Simulation summary

| Crystal | Space group | Case | Method | Remark | T_N from exchange constants fitted to HSE06 energies of spin configurations [K] |
|---|---|---|---|---|---|
| Fe2TcO5 | P-3c1 | couplings: orders-hse06, transition: Néel, kelvin: 300 | HSE06 fit to orders, Monte Carlo | classical, and 908 K with the quantum factor | 605 |